Computed values

[r2SCAN] EuIrSi3 in I4mm, tetragonal: EFG Vzz (Eu) = 4.34 ×10²¹ V/m², η of the EFG at Eu = 0.00, size of the Eu NMR quadrupolar coupling CQ = 94.9 MHz, max. NQR freq. (Eu) = 28.5 MHz
[r2SCAN+rVV10] In2SnBi3 in P2_1/m, monoclinic: EFG Vzz (Sn) = 9.39 ×10²¹ V/m², η of the EFG at Sn = 0.74
[r2SCAN] Mg16CrAl12 in R3m, rhombohedral: EFG Vzz (Cr) = 0.80 ×10²¹ V/m², η of the EFG at Cr = 0.07, size of the Cr NMR quadrupolar coupling CQ = 2.90 MHz, max. NQR freq. (Cr) = 1.45 MHz
[r2SCAN+rVV10] C8H5BrN2S in P-1, triclinic: EFG Vzz (S) = 15.4 ×10²¹ V/m², η of the EFG at S = 0.52, size of the S NMR quadrupolar coupling CQ = 25.9 MHz, max. NQR freq. (S) = 13.5 MHz, EFG Vzz (Br) = 83.5 ×10²¹ V/m², η of the EFG at Br = 0.04
[r2SCAN] NiPt2Cu in P4/mmm, tetragonal: EFG Vzz (Ni) = 2.46 ×10²¹ V/m², η of the EFG at Ni = 0.00, size of the Ni NMR quadrupolar coupling CQ = 9.62 MHz, max. NQR freq. (Ni) = 4.81 MHz, EFG Vzz (Cu) = -0.61 ×10²¹ V/m², η of the EFG at Cu = 0.00
[r2SCAN] BaY3F11 in P-1, triclinic: EFG Vzz (Ba) = 6.24 ×10²¹ V/m², η of the EFG at Ba = 0.86, size of the Ba NMR quadrupolar coupling CQ = 35.6 MHz, max. NQR freq. (Ba) = 19.9 MHz
[r2SCAN+rVV10] Rb3K2NaI6 in C2/m, monoclinic: EFG Vzz (K) = 0.43 ×10²¹ V/m², η of the EFG at K = 0.07, size of the K NMR quadrupolar coupling CQ = 0.626 MHz, max. NQR freq. (K) = 0.313 MHz, EFG Vzz (Na) = 0.041 ×10²¹ V/m², η of the EFG at Na = 0.75
[r2SCAN] YNiRh4Ga2 in P4/mmm, tetragonal: EFG Vzz (Rh) = -0.68 ×10²¹ V/m², η of the EFG at Rh = 0.84
[r2SCAN+rVV10] KYTeSe in R3m, rhombohedral: EFG Vzz (Te) = 1.98 ×10²¹ V/m², η of the EFG at Te = 0.00, EFG Vzz (Se) = -1.49 ×10²¹ V/m², η of the EFG at Se = 0.00
[r2SCAN] Sc2MnZn6 in P-3m1, trigonal: EFG Vzz (Sc) = 2.03 ×10²¹ V/m², η of the EFG at Sc = 0.00, size of the Sc NMR quadrupolar coupling CQ = 10.8 MHz, max. NQR freq. (Sc) = 2.31 MHz, EFG Vzz (Mn) = 0.56 ×10²¹ V/m², η of the EFG at Mn = 0.00
[r2SCAN+rVV10] RbCdSnBr5 in C2/c, monoclinic: EFG Vzz (Sn) = -8.70 ×10²¹ V/m², η of the EFG at Sn = 0.08
[r2SCAN] FeNiRh4Ga2 in P4/mmm: EFG Vzz (Rh) = -1.34 ×10²¹ V/m², η of the EFG at Rh = 0.21
[r2SCAN+U] CaTiO(PO4) in C2/c, monoclinic: EFG Vzz (Ca) = 5.28 ×10²¹ V/m², η of the EFG at Ca = 0.93, size of the Ca NMR quadrupolar coupling CQ = 5.21 MHz, max. NQR freq. (Ca) = 1.01 MHz, EFG Vzz (Ti) = -6.93 ×10²¹ V/m², η of the EFG at Ti = 0.07
[r2SCAN] W2NiIr in Pmm2, orthorhombic: EFG Vzz (Ni) = 0.80 ×10²¹ V/m², η of the EFG at Ni = 0.66, size of the Ni NMR quadrupolar coupling CQ = 3.14 MHz, max. NQR freq. (Ni) = 1.68 MHz
[r2SCAN] CdTh(AsO4)2 in I-4m2, tetragonal: EFG Vzz (Cd) = 0.63 ×10²¹ V/m², η of the EFG at Cd = 0.00, EFG Vzz (Th) = -12.5 ×10²¹ V/m², η of the EFG at Th = 0.00, size of the Th NMR quadrupolar coupling CQ = 936 MHz, max. NQR freq. (Th) = 281 MHz
[r2SCAN] FePt3Al in C2/c, monoclinic: EFG Vzz (Fe) = -1.57 ×10²¹ V/m², η of the EFG at Fe = 0.43, EFG Vzz (Al) = -0.85 ×10²¹ V/m², η of the EFG at Al = 0.80, size of the Al NMR quadrupolar coupling CQ = 3.00 MHz, max. NQR freq. (Al) = 0.820 MHz
[r2SCAN] CaMgGe in Pnma, orthorhombic: EFG Vzz (Ca) = 1.17 ×10²¹ V/m², η of the EFG at Ca = 0.25, size of the Ca NMR quadrupolar coupling CQ = 1.15 MHz, max. NQR freq. (Ca) = 0.245 MHz, EFG Vzz (Mg) = 0.50 ×10²¹ V/m², η of the EFG at Mg = 0.31
[r2SCAN] LaAg2F6 in C2/m, monoclinic: EFG Vzz (Ag) = 3.84 ×10²¹ V/m², η of the EFG at Ag = 0.91, EFG Vzz (La) = -5.64 ×10²¹ V/m², η of the EFG at La = 0.25, size of the La NMR quadrupolar coupling CQ = 28.1 MHz, max. NQR freq. (La) = 5.99 MHz
[r2SCAN+U+rVV10] BaCuCo2Cl8 in P-1, triclinic: EFG Vzz (Ba) = 5.12 ×10²¹ V/m², η of the EFG at Ba = 0.83, size of the Ba NMR quadrupolar coupling CQ = 29.2 MHz, max. NQR freq. (Ba) = 16.2 MHz, EFG Vzz (Cu) = -16.1 ×10²¹ V/m², η of the EFG at Cu = 0.05
[r2SCAN+U] MgNiP2O7 in C2: EFG Vzz (Mg) = 2.02 ×10²¹ V/m², η of the EFG at Mg = 0.20, size of the Mg NMR quadrupolar coupling CQ = 9.73 MHz, max. NQR freq. (Mg) = 2.90 MHz, EFG Vzz (Ni) = 3.57 ×10²¹ V/m², η of the EFG at Ni = 0.16
[r2SCAN] BaZrO3 (barium zirconate) in Imma, orthorhombic: EFG Vzz (Ba) = -0.157 ×10²¹ V/m², η of the EFG at Ba = 0.52, size of the Ba NMR quadrupolar coupling CQ = 0.893 MHz, max. NQR freq. (Ba) = 0.466 MHz, EFG Vzz (Zr) = 0.032 ×10²¹ V/m², η of the EFG at Zr = 0.68
[r2SCAN] Zn9Ga2Al in P4/mmm: EFG Vzz (Al) = -0.24 ×10²¹ V/m², η of the EFG at Al = 0.00, size of the Al NMR quadrupolar coupling CQ = 0.855 MHz, max. NQR freq. (Al) = 0.257 MHz
[r2SCAN] Sr2Rh3CuSb4 in P-4m2, tetragonal: EFG Vzz (Sr) = -1.39 ×10²¹ V/m², η of the EFG at Sr = 0.83, size of the Sr NMR quadrupolar coupling CQ = 10.3 MHz, max. NQR freq. (Sr) = 1.61 MHz, EFG Vzz (Cu) = 0.38 ×10²¹ V/m², η of the EFG at Cu = 0.00
[r2SCAN+rVV10] Tl2ThCl6 in P2_1/c, monoclinic: EFG Vzz (Tl) = -2.65 ×10²¹ V/m², η of the EFG at Tl = 0.54, EFG Vzz (Th) = 3.31 ×10²¹ V/m², η of the EFG at Th = 0.96, size of the Th NMR quadrupolar coupling CQ = 249 MHz, max. NQR freq. (Th) = 66.2 MHz
[r2SCAN] Sc2FeCo5B2 in P4/mbm, tetragonal: EFG Vzz (Sc) = 2.95 ×10²¹ V/m², η of the EFG at Sc = 0.80, size of the Sc NMR quadrupolar coupling CQ = 15.7 MHz, max. NQR freq. (Sc) = 3.13 MHz, EFG Vzz (Fe) = -0.60 ×10²¹ V/m², η of the EFG at Fe = 0.00
[r2SCAN+rVV10] C6H6KLiO7 in P-1: EFG Vzz (K) = -1.67 ×10²¹ V/m², η of the EFG at K = 0.58, size of the K NMR quadrupolar coupling CQ = 2.43 MHz, max. NQR freq. (K) = 1.28 MHz, EFG Vzz (Li) = 0.108 ×10²¹ V/m², η of the EFG at Li = 0.17
[r2SCAN] Y2Ru3Ga in P6_3/mmc, hexagonal: EFG Vzz (Ga) = -5.35 ×10²¹ V/m², η of the EFG at Ga = 0.00, size of the Ga NMR quadrupolar coupling CQ = 22.1 MHz, max. NQR freq. (Ga) = 11.1 MHz
[r2SCAN] Cs2NaPO4 in P21/m: EFG Vzz (Na) = 0.54 ×10²¹ V/m², η of the EFG at Na = 0.09, size of the Na NMR quadrupolar coupling CQ = 1.37 MHz, max. NQR freq. (Na) = 0.684 MHz, EFG Vzz (P) = -0.62 ×10²¹ V/m², η of the EFG at P = 0.32
[r2SCAN+rVV10] CuGe2Se4 in P-42m: EFG Vzz (Cu) = -1.91 ×10²¹ V/m², η of the EFG at Cu = 0.00, size of the Cu NMR quadrupolar coupling CQ = 10.1 MHz, max. NQR freq. (Cu) = 5.07 MHz, EFG Vzz (Ge) = -0.83 ×10²¹ V/m², η of the EFG at Ge = 0.09
[r2SCAN+rVV10] SrEu2SbBr3 in P4/mmm, tetragonal: EFG Vzz (Sr) = -9.14 ×10²¹ V/m², η of the EFG at Sr = 0.00, size of the Sr NMR quadrupolar coupling CQ = 67.4 MHz, max. NQR freq. (Sr) = 11.2 MHz, EFG Vzz (Eu) = -20.1 ×10²¹ V/m², η of the EFG at Eu = 0.04
[r2SCAN] Li4BeH6 in Cc, monoclinic: EFG Vzz (Be) = 0.095 ×10²¹ V/m², η of the EFG at Be = 0.67, size of the Be NMR quadrupolar coupling CQ = 0.122 MHz, max. NQR freq. (Be) = 0.065 MHz
[r2SCAN] Mg2NbPt3 in P4/mmm, tetragonal: EFG Vzz (Mg) = -0.33 ×10²¹ V/m², η of the EFG at Mg = 0.00, size of the Mg NMR quadrupolar coupling CQ = 1.61 MHz, max. NQR freq. (Mg) = 0.483 MHz